DFT results

crystal  symmetry  method  remark  result
FeCoNi<sub>2</sub>B<sub>2</sub>  Fmm2  RPBE  -  total magnetization per formula unit 3.11 μB
In<sub>6</sub>Si<sub>2</sub>O<sub>7</sub>  P-3  r2SCAN  -  magnetic moment 0.00 μB/formula unit
ZnPdScF<sub>7</sub>  Pmmm  r2SCAN  -  magnetic moment 0.00 μB per formula unit
MgMnSe<sub>2</sub>  I-42d  r2SCAN+rVV10  -  net magnetic moment 0.00 μB per formula unit
C40 VSi2  P6422  revPBE  -  net moment 0.00 μB/formula unit
Sr<sub>18</sub>Co<sub>12</sub>O<sub>35</sub>  P1  r2SCAN  the magnetic order is undecided  net magnetic moment 0.00 μB/formula unit
NbCoSe2  P-4m2  HSEsol  another spin order may be lower  net magnetic moment 0.7 μB per formula unit
CrRuF<sub>7</sub>  P2<sub>1</sub>  r2SCAN+U  -  net moment 0.00 μB/formula unit
Mn6Ni16Si7  Fm-3m  r2SCAN  -  total magnetic moment 0.00 μB/formula unit
RbCuCo<sub>2</sub>Br<sub>8</sub>  P-3  r2SCAN+U+rVV10  -  total magnetic moment 4.00 μB/formula unit
AuScO<sub>2</sub>  P6<sub>3</sub>/mmc  PBEsol  -  magnetic moment 0.00 μB per formula unit
Ce<sub>3</sub>NbP<sub>5</sub>  P6<sub>3</sub>/mcm  PBE  -  magnetic moment 0.00 μB/formula unit
V<sub>3</sub>Ru<sub>2</sub>Au<sub>2</sub>  I4/mmm  r2SCAN  -  magnetic moment 0.00 μB/formula unit
LuYNi  Pnma  r2SCAN  -  total spin moment per formula unit 0.00 μB
FeHf<sub>2</sub>Ga<sub>2</sub>  P4/mbm  MS-PBEl  another spin order may be lower  total magnetic moment per formula unit 1.40 μB
nickel tungstate  P2/c  HSE06  not the ground state  total magnetization per formula unit 2.00 μB
BaGeN<sub>2</sub>  Cmce  r2SCAN+rVV10  -  total spin moment 0.00 μB per formula unit
Mg2Mn3O8  P63mc  r2SCAN0  -  total magnetization per formula unit 9.00 μB
cesium tetraiodoaluminate  Pnma  r2SCAN+rVV10  -  net magnetic moment 0.00 μB/formula unit
L12 Pd<sub>3</sub>Sn  Pm-3m  r2SCAN+rVV10  -  net magnetic moment 0.00 μB per formula unit
UAs  R-3m  r2SCAN  the magnetic order is undecided  total spin moment per formula unit 2.81 μB
In<sub>3</sub>SiH<sub>3</sub>Te<sub>3</sub>  Cm  r2SCAN  -  total spin moment 0.00 μB/formula unit
RbAg<sub>2</sub>TaSe<sub>4</sub>  Ama2  r2SCAN+rVV10  -  net magnetic moment 0.00 μB/formula unit
K<sub>2</sub>MnSnTe<sub>4</sub>  I-42m  r2SCAN+rVV10  -  total spin moment 0.00 μB/formula unit
GaAl2P3  Cc  r2SCAN  -  net moment 0.00 μB/formula unit
BeSc<sub>2</sub>S<sub>4</sub>  Pnma  r2SCAN  -  net moment per formula unit 0.00 μB
Zr2IBrCl2  P-1  r2SCAN+rVV10  -  net magnetic moment 0.00 μB per formula unit
elpasolite Cs2KInF6  Fm-3m  r2SCAN  -  magnetic moment 0.00 μB per formula unit
MoBr4  C2/m  vdW-DF  another spin order may be lower  magnetic moment 0.97 μB per formula unit
barium iron niobate  Amm2  rSCAN  another spin order may be lower  magnetic moment per formula unit 4.72 μB
WCo<sub>2</sub>Al  Fm-3m  HSE06  -  total spin moment per formula unit 2.99 μB
KIn2CrCl6  P21/c  r2SCAN+U+rVV10  -  total spin moment 3.0 μB/formula unit